Crystal  Symmetry  Case  Functional  Remark  Result
CrSeI  P21/m  sheet, 2 layers  r2SCAN meta-GGA  -  hole eff. mass (directional harmonic avg.) 1.683 mₑ; highest spin moment of any atom 3.223 Bohr magnetons
Sr₃Al  P4/mmm, no. 123  -  TM  -  V/N 41.0 Å³/atom
amorphous 32.5In₂O₃-34.4ZnO-33.1SnO₂ (mol%)  -  -  r²SCAN+rVV10  a learned potential made the glass  harmonic phonon specific heat at 100 K 0.174 kJ/(kg K); harmonic phonon specific heat at 150 K 0.252 kJ/(kg K); harmonic phonon specific heat at 200 K 0.312 kJ/(kg K); harmonic phonon specific heat at 250 K 0.355 kJ/(kg K); harmonic phonon specific heat at room temperature 0.386 kJ/(kg K); harmonic phonon specific heat at 400 K 0.424 kJ/(kg K)
σ-nickel(II) pyrophosphate  -  -  r²SCAN+U  -  shear modulus 73 GPa; Young modulus 186 GPa
TaTiZn4  Pmmm  -  SevenNet-l3i5 (machine-learned potential)  without LO-TO splitting  highest phonon wavenumber at q = 0 (without LO–TO splitting) 233 1/cm
Na₂MgSnSe₄  C2, no. 5  -  r²SCAN+rVV10  -  shortest Sn–Se bond length 2.53 Å; shortest Mg–Se bond length 2.56 Å; shortest Na–Se bond length 2.85 Å
Y₆SnS₄  Cmcm, no. 63  -  r2SCAN meta-GGA  -  barycentre of the filled part of the S 3p band referenced to the Fermi energy -5.45 eV
mullite-type Al₅O₆(BO₃)  -  -  HSE06 hybrid DFT  -  computed energy band gap 6.81 eV
Zn5Se3STe  Cm  -  DFT (PBEsol)  -  bulk modulus B 64 GPa
CsGaSe₂  Immm, no. 71  P = 8 GPa  MACE-MPA-0 (machine-learned potential)  -  V/N 26.9 Å³/atom
Pm-3m LuPd(110) on F-43m CdS(110)  -  -  r²SCAN+rVV10  -  shortest interfacial contact distance 2.56 Å; interfacial dipole energy -0.92 eV
Zn₂(TeO₃)Cl₂  Pccn, no. 56  -  r²SCAN+rVV10  -  average Bader charge of Zn 1.32 e; average Bader charge of Te 2.36 e; average Bader charge of Cl -0.65 e; average Bader charge of O -1.23 e
KNaSe  Pnma, no. 62  -  r²SCAN and r²SCAN+rVV10  -  static dielectric constant 7.5
ScRh₂PtB  P4/mmm, no. 123  using the ScRh₂NiB cell parameters  PET-OMat-S (machine-learned potential)  -  lowest zone-center optical phonon frequency (negative if imaginary) 53.14 1/cm
CaCuGe₂O₆  C2/c, no. 15  -  r²SCAN+U  -  opposite-spin valence band edge below the VBM 0.27 eV; width of the fully spin-polarized energy window above the CBM 1.50 eV
tetragonal MoSi₂ (001)/hexagonal MoS₂ (0001) stack  -  -  r²SCAN+rVV10  -  shortest interfacial contact distance 2.62 Å; interfacial dipole energy -0.330 eV
Co₂Al  Cmmm, no. 65  -  r2SCAN meta-GGA  -  ρλ product along the least favorable axis 16.5 ×10⁻¹⁶ Ω m²; current spin polarization 80 %
Sc2Pd2Zn3  C2/m  -  r2SCAN meta-GGA  metallic, and in good metals electrons carry most of the heat  bulk-to-shear modulus ratio 2.96; speed of sound (longitudinal) 4.73 km s⁻¹; transverse sound velocity 2.28 km s⁻¹; Debye-averaged speed of sound 2.57 km s⁻¹; T_Debye 299 K; minimum lattice thermal conductivity κ_min 0.79 W/m·K
MnS2  Fd-3m  (100) surface  r²SCAN+rVV10  -  work function 5.84 eV
GdNiIn₂  Cmcm, no. 63  -  DFT (PBEsol)  -  computed energy band gap 0.00 eV
VPd₈In₂  C2/m, no. 12  -  r2SCAN meta-GGA  -  electron occupation of the 5p subshell per indium atom 2.0; barycentre of the filled part of the In 5p band referenced to the Fermi energy -3.73 eV
Rb₃Bi₂UTe₆  C2/m, no. 12  -  r²SCAN+rVV10  -  E_above_hull 1 meV atom⁻¹; cohesive energy (E_coh) 3.28 eV per atom; density 6.01 g/cm3; heat of formation with spin-orbit effects included -0.844 eV per atom
SrCa2SSe2  Immm  -  rev-vdW-DF2  doubtful: it includes the strain energy of another functional's geometry  excess enthalpy over a mechanical mixture of Immm Sr₃SSe₂ and Immm Ca₃SSe₂ 13.31 meV atom⁻¹
CuAl₃  Cmcm, no. 63  -  r2SCAN meta-GGA  -  E_f -0.09 eV per atom
BaLaMnTe₄  P2₁/m, no. 11  -  r²SCAN+rVV10  -  VB1–VB2 splitting in the spin channel of the VBM 0.00 eV
InAl₄SbP₄  Cm, no. 8  -  r2SCAN meta-GGA  -  static dielectric constant 10.7
CrIrO4  I41md  -  r²SCAN+U  -  magnetic moment 0.00 μB/atom
CaNiSi₂  R3̄m, no. 166  -  r2SCAN meta-GGA  -  V/N 17.4 Å³/atom
AuPS2  Pm  -1% biaxial strain in the (100) plane  rVV10  without LO-TO splitting  highest phonon wavenumber at q = 0 (without LO–TO splitting) 558 1/cm
Li₂VF₆  P4₂/mnm, no. 136  -  HSE06 hybrid DFT  -  computed energy band gap 3.45 eV
Ag₂CdSnS₄  Pc, no. 7  Cd-site vacancy  r²SCAN+rVV10 with HSE06 band edges  -  unpaired electron count at charge 0 0.00; unpaired electron count at charge -1 1; unpaired electron count at charge -2 0.00
sillimanite (Al2SiO5)  Pnma  -  r2SCAN meta-GGA  -  electron occupation of the 3p subshell per aluminum atom 0.7; centre of gravity of the occupied Al 3p states with respect to the top of the valence band -3.92 eV; electron occupation of the 3p subshell per silicon atom 0.9; centre of gravity of the occupied Si 3p states with respect to the top of the valence band -4.60 eV; electron occupation of the 2p subshell per oxygen atom 5.2; centre of gravity of the occupied O 2p states with respect to the top of the valence band -2.86 eV